DFT results

r²SCAN+rVV10 predicts that Y6AsTe5 (C2/m) has an energy above hull of 12 meV/atom, a cohesive energy of 5.11 eV/atom, a states at Fermi level of 0.46 per eV per atom, an unenhanced Sommerfeld coefficient of 13.2 mJ/(mol K²), a density of 6.09 g/cm³ and a formation energy with spin-orbit coupling of -1.628 eV/atom.

r2SCAN meta-GGA predicts that monoclinic Ga₂Te₃ (Cc) has a lowest optical phonon at the zone centre (negative if imaginary) of 40.12 cm⁻¹, a mean linear thermal expansion coefficient at 300 K of 10.33 10⁻⁶/K, a mean Grüneisen parameter at 300 K of 0.644, a heat capacity at constant pressure at 300 K of 120.85 J/(mol K) and an entropy at 298.15 K of 212.50 J/(mol K). Measurements on Ga2Te3 (F-43m) find a linear thermal expansion coefficient of 8.3 10⁻⁶/K (300 K), a heat capacity of 129.58 J/(mol K) (298 K) and a standard entropy of 222.7 J/(mol K) (298 K).

r²SCAN+rVV10 gives monoclinic AuSb₂S₂ (P2₁/m) an energy above hull of 112 meV/atom, a cohesive energy of 3.22 eV/atom, a states at Fermi level of 0.18 per eV per atom, an unenhanced Sommerfeld coefficient of 2.10 mJ/(mol K²), a density of 6.43 g/cm³ and a formation energy with spin-orbit coupling of -0.103 eV/atom.

r2SCAN meta-GGA gives orthorhombic AgCuNi₂F₈ (Cmmm) an energy above hull of 38 meV/atom, a cohesive energy of 3.81 eV/atom, a states at Fermi level of 0.30 per eV per atom, an unenhanced Sommerfeld coefficient of 8.5 mJ/(mol K²) and a density of 5.10 g/cm³.